crystal, symmetry, method, remark, result
CaPtO3, P6322, r²SCAN, -, unit cell volume 137.5 Å³; number of formula units Z 2
trigonal CsVMo2O8, No. 164, SCAN, -, unit cell volume (12 atoms) 223.0 Å³; volume per atom 18.58 Å³
Sn3GeSi2N8, Pm, PET-OMat-S (machine-learned potential), -, unit cell volume 193.6 Å³; number of formula units Z 1
monoclinic Sc2MoAl2Ga, No. 12, r²SCAN+SOC, -, volume of the unit cell 213.7 Å³; number of formula units Z 2
triclinic As2S11, No. 1, r²SCAN+D4, -, conventional cell volume (52 atoms) 1357 Å³; volume per atom 26.10 Å³
tetragonal Zr2HF, No. 115, PBEsol, -, cell volume V (4 atoms) 56.41 Å³; volume per atom 14.10 Å³
Au2CdSnTe4, I-42m, PBEsol, -, unit-cell volume 519.7 Å³; number of atoms in the cell 16
hexagonal RbTe, No. 194, PBE, -, unit cell volume 188.7 Å³; number of atoms in the cell 4
hexagonal Hf3Ti2Ga3, No. 193, r²SCAN, -, conventional cell volume (Z = 2) 289.8 Å³
tetragonal CaRh2GaSn, No. 129, r²SCAN, -, volume of the conventional unit cell 196.2 Å³; number of atoms in the cell 10; volume per atom 19.62 Å³
NiPdSi2, Pmn21, PET-OMat-S (machine-learned potential), -, cell volume (8 atoms) 109.1 Å³
SiSO, I212121, HSE06, -, unit cell volume (12 atoms) 225.1 Å³
hexagonal Ba3Al5, No. 194, r²SCAN, -, unit cell volume (Z = 2) 469.6 Å³
orthorhombic Au2CdGeS4, No. 38, MACE-MPA-0 (machine-learned potential), doubtful: it relaxed to a cell whose proportions differ from the given one's by over 8%, cell volume (16 atoms) 376.2 Å³
KLiMg2P2, P4/nmm, r²SCANh, -, cell volume 258.2 Å³; number of atoms in the cell 12
monoclinic K4Ba10CuNb15O50, No. 10, r²SCAN, -, conventional cell volume (Z = 1) 1221 Å³; volume per atom 15.26 Å³
cubic magnesium orthotellurate (Mg3TeO6), No. 206, r²SCAN, -, unit cell volume (Z = 8) 869.6 Å³
Pt3Zn3SnSb, Pmm2, PBEsol, -, conventional cell volume 132.5 Å³; number of atoms in the cell 8
monoclinic HfTi2N3, No. 12, PBEsol, -, unit cell volume 242.0 Å³; number of formula units Z 4
tetragonal Pt5ZnAs, No. 123, r²SCAN+rVV10, -, unit-cell volume 108.4 Å³; number of atoms in the cell 7
zincblende hafnium carbide, -, PBE, -, cell volume (Z = 4) 129.0 Å³
Ag3Zn3In, P63/m, r²SCAN, -, cell volume 232.9 Å³; number of formula units Z 2
Ta2NiGe, P21/m, r²SCAN, -, unit cell volume 122.2 Å³; number of atoms in the cell 8; volume per atom 15.28 Å³
tetragonal BaPbHf2O6, No. 107, PBE, -, volume of the conventional unit cell 291.8 Å³; number of formula units Z 2
CsFeGeO4, Cc, r²SCAN, -, volume of the unit cell (Z = 4) 509.3 Å³; volume per atom 18.19 Å³
hexagonal TiNbInC, No. 186, r²SCAN, -, unit cell volume 122.5 Å³; number of atoms in the cell 8; volume per atom 15.31 Å³
cubic AlIn3Se4, No. 221, HSE06, -, conventional cell volume 191.4 Å³; number of formula units Z 1; volume per atom 23.93 Å³
rhombohedral carbon dioxide (CO2), No. 166, PBEsol+D4, -, conventional cell volume (hexagonal axes) 138.4 Å³; number of atoms in the cell 9
B82-Zr2Al, -, PBEsol, -, cell volume V 119.8 Å³; number of formula units Z 2
Nb4Cu8AlGa3, I4/mmm, r²SCAN, -, unit cell volume (32 atoms) 444.2 Å³; volume per atom 13.88 Å³
rhombohedral Ra3Nb2O8, No. 166, r²SCAN+rVV10, -, unit-cell volume (hexagonal axes) 708.2 Å³; number of atoms in the cell 39
Ga5PSb4, R3m, LDA, -, cell volume V (hexagonal axes) 784.2 Å³; number of formula units Z 3